Compound & Space group & Method & Result \\
\hline
Ti3Mo3SnGe & R3 & r2SCAN meta-GGA & cell volume (hexagonal axes, Z = 3) 386.9 Å³ \\
Al2 As2 Ga3 N3 & C2, monoclinic & DFT (PBEsol) & cell volume 293.2 Å³; number of atoms in the cell 20 \\
Ag3 Al2 Ni1 Ti6 & I4mm, tetragonal & EAM (force field) & cell volume 410.4 Å³; number of atoms in the cell 24; volume per atom 17.10 Å³ \\
B2 S1 & I4₁/amd, tetragonal & r2SCAN meta-GGA & cell volume (Z = 4) 122.0 Å³ \\
Mg1 O2 Sr1 & P4/nmm, tetragonal & MS2 & cell volume (Z = 2) 109.4 Å³ \\
Al1 Pd8 Sb2 & C2/m, monoclinic & r2SCAN meta-GGA & cell volume (Z = 2) 358.2 Å³; volume per atom 16.28 Å³ \\
Fe4 Nd1 P4 & I4/m, tetragonal & DFT (PBE) & cell volume (18 atoms) 251.6 Å³ \\
SrFe4C3 & P4/mmm & r2SCAN meta-GGA & cell volume 94.80 Å³; number of formula units Z 1; volume per atom 11.85 Å³ \\
LiBiH6 & P312 & DFT (PBEsol) & cell volume (8 atoms) 80.12 Å³; volume per atom 10.02 Å³ \\
K4BN2Cl & C2/m & r2SCAN meta-GGA & cell volume (Z = 10) 1884 Å³; volume per atom 23.55 Å³ \\
metallic silver & - & r2SCAN+SOC & cell volume (4 atoms) 69.05 Å³ \\
Cd2SbTaAs4 & Pmm2 & DFT (PBEsol) & cell volume 221.3 Å³; number of atoms in the cell 8; volume per atom 27.66 Å³ \\
Mg1 O2 Zn1 & R3m, rhombohedral & vdW-DF-cx & cell volume (hexagonal axes) 146.1 Å³; number of formula units Z 3; volume per atom 12.18 Å³ \\
Ca1 O8 Rb2 Se2 & R-3m, rhombohedral & revTPSS & cell volume (hexagonal axes, 39 atoms) 623.0 Å³ \\
1T-NbS2 & P-3m1 & r2SCAN+D3(BJ) & cell volume 57.99 Å³; number of formula units Z 1; volume per atom 19.33 Å³ \\
Zr3Ti2TaN6 & C2/m & r2SCAN meta-GGA & cell volume 262.8 Å³; number of atoms in the cell 24 \\
Fe4 O12 P3 & Cc, monoclinic & r2SCAN+U & cell volume 901.4 Å³; number of atoms in the cell 76 \\
Ru2 Si1 V1 & Fm-3m, cubic & r2SCAN meta-GGA & cell volume 205.0 Å³; number of atoms in the cell 16 \\
chalcopyrite CdSiAs2 & I-42d & B3LYP & cell volume (16 atoms) 401.1 Å³ \\
In2 N1 Sb1 & P-4m2, tetragonal & DFT-LDA & cell volume (Z = 1) 93.50 Å³ \\
Ge4 S1 Se1 Te2 & C2/m, monoclinic & DFT (PBEsol) & cell volume 366.0 Å³; number of formula units Z 2 \\
B1 thallium monochloride & - & PW91 & cell volume (Z = 4) 269.0 Å³ \\
O6 Si2 Ti1 & C222, orthorhombic & DFT (PBEsol) & cell volume (18 atoms) 283.4 Å³ \\
Li5 Na1 Se6 & R32, rhombohedral & DFT (PBEsol) & cell volume (hexagonal axes) 716.1 Å³; number of atoms in the cell 36 \\
Pb4SnSe2Te3 & R3m & PET-OMat-S (machine-learned potential) & cell volume (hexagonal axes, 30 atoms) 981.7 Å³; volume per atom 32.72 Å³ \\
Ti3Fe5RuSiGe2 & Cm & PET-OMat-S+D3(BJ) (machine-learned potential) & cell volume (24 atoms) 284.5 Å³ \\
copper(I) arsenide & Pm-3m, cubic & HSE06 hybrid DFT & cell volume 96.92 Å³; number of atoms in the cell 4 \\
As1 Bi1 Br2 Ca8 Te4 & C222, orthorhombic & HSE06 hybrid DFT & cell volume 1002 Å³; number of formula units Z 2 \\
Ca5 Ir2 Zn5 & C2/m, monoclinic & r2SCAN meta-GGA & cell volume 559.7 Å³; number of atoms in the cell 24 \\
Sc11Pt4In9 & Cmmm & r2SCAN meta-GGA & cell volume 1006 Å³; number of formula units Z 2 \\
Mg4ScS5 & I4/mmm & r2SCAN meta-GGA & cell volume (Z = 2) 353.2 Å³ \\
thorium oxide selenide & P4/nmm, tetragonal & DFT-LDA & cell volume 109.5 Å³; number of formula units Z 2 \\